Calculated properties

monoclinic ZrTi<sub>3</sub>N (zirconium titanium nitride) (space group Cm) by r2SCAN → magnetic moment 0.00 μB per formula unit
trigonal Ba<sub>3</sub>ScMn<sub>2</sub>O<sub>9</sub> (barium scandium manganese oxide) (space group P-3m1) by HSE06 (remark: not the ground state) → total magnetization per formula unit 7.00 Bohr magnetons
hexagonal RbTiBr<sub>3</sub> (rubidium titanium bromide) (space group P6<sub>3</sub>/mmc) by OFR2 (remark: doubtful: the k-mesh, or the interpolation on it, may be too coarse; other calculations of this phase find no net moment) → net magnetic moment 1.4 μB/formula unit
NbMoPt6 (space group P4/mmm) by r2SCAN+SOC → total spin moment 2.95 μB per formula unit
monoclinic VSbO<sub>5</sub> (space group C2/c) by r2SCAN+U → magnetic moment 0.00 μB/formula unit
Pd3Co4Ru (space group Cm) by HSEsol (remark: another spin order may be lower) → magnetic moment 11.18 μB per formula unit
orthorhombic Ba<sub>2</sub>BiCoO<sub>5</sub> (barium bismuth cobalt oxide) (space group Ima2) by r2SCAN+U → magnetic moment 0.00 μB per formula unit
cubic Li-Pt-Cd compound LiPt<sub>2</sub>Cd (space group Fm-3m) by r2SCAN → net magnetic moment 0.00 μB/formula unit
tetragonal Al<sub>2</sub>Ga<sub>2</sub>Sb<sub>3</sub>As (space group P-4m2) by r2SCAN+rVV10 → net moment per formula unit 0.00 μB
Co3Ni4Cu (space group P2/m) by optB88-vdW (remark: another spin order may be lower) → total spin moment 7.09 μB/formula unit
tetragonal ThIr<sub>2</sub>As<sub>2</sub> (thorium iridium arsenide) (space group P4/nmm) by r2SCAN (remark: the magnetic order is undecided) → net magnetic moment 0.00 μB per formula unit
orthorhombic Sc-Rh-In compound Sc<sub>6</sub>Rh<sub>2</sub>In (space group Immm) by r2SCAN → net magnetic moment 0.39 μB per formula unit
monoclinic CuMn<sub>2</sub>Se<sub>4</sub> (copper manganese selenide) (space group C2/m) by HISS (remark: another spin order may be lower) → net magnetic moment 7.0 μB/formula unit
cubic ScTaO<sub>4</sub> (scandium tantalum oxide) (space group F-43m) by HSE06 → magnetic moment per formula unit 0.00 μB
YFeO3 (space group P63/mmc) by r2SCAN+U → magnetic moment per formula unit 0.00 μB
V3WO8 (space group Cmmm) by PBEsol (remark: other calculations of this phase find no net moment) → magnetic moment 4.46 μB/formula unit
cubic K<sub>2</sub>LiTlCl<sub>6</sub> (potassium lithium thallium chloride) (space group Fm-3m) by r2SCAN+rVV10 → total magnetic moment 0.00 μB per formula unit
geikielite (MgTiO3) (space group R-3) by HSE06 → net magnetic moment 0.00 μB/formula unit
A15 HgTi<sub>3</sub> (space group Pm-3n) by r2SCAN → net moment 0.00 μB/formula unit
hexagonal Th-Ir-Zn compound ThIr<sub>2</sub>Zn<sub>3</sub> (space group P6/mmm) by r2SCAN → total spin moment 0.00 μB/formula unit
GaBN2 (space group Pna21) by PBE → magnetic moment 0.00 μB/formula unit
orthorhombic Ba<sub>6</sub>VMn<sub>3</sub>O<sub>14</sub> (barium vanadium manganese oxide) (space group Amm2) by PBE+U (remark: another spin order may be lower) → magnetic moment 10.01 μB per formula unit
tetragonal Cr-Fe-Pt-Ni compound Cr<sub>2</sub>Fe<sub>2</sub>PtNi<sub>3</sub> (space group I4mm) by LDA (remark: another spin order may be lower) → net moment per formula unit 5.80 μB
trigonal CuGaO<sub>2</sub> (copper gallium oxide) (space group P3m1) by r2SCAN+D3(BJ)-ATM → total spin moment per formula unit 0.16 μB
hexagonal ScNbN<sub>2</sub> (scandium niobium nitride) (space group P6<sub>3</sub>/mmc) by r2SCAN → total spin moment 0.00 μB/formula unit
YVAs2 (space group P4/mmm) by rSCAN → total magnetic moment per formula unit 0.00 μB
hexagonal Ba<sub>3</sub>AlSnF<sub>5</sub> (barium aluminum tin fluoride) (space group P6<sub>3</sub>mc) by r2SCAN → magnetic moment 0.00 μB per formula unit
spinel TiCo<sub>2</sub>O<sub>4</sub> (space group Fd-3m) by WC → magnetic moment 6.00 μB/formula unit
monoclinic MgGeSiO<sub>5</sub> (space group C2/c) by HSE06 → total spin moment 0.00 μB per formula unit
monoclinic In<sub>2</sub>SrGeO<sub>6</sub> (space group P2<sub>1</sub>/c) by r2SCAN → net magnetic moment 0.00 μB per formula unit
orthorhombic AcFeO<sub>3</sub> (actinium iron oxide) (space group Pnma) by PBE+U → total spin moment 0.00 μB/formula unit
orthorhombic Sr<sub>2</sub>Al<sub>6</sub>O<sub>11</sub> (strontium aluminum oxide) (space group Pnnm) by r2SCAN0 → net moment 0.00 μB/formula unit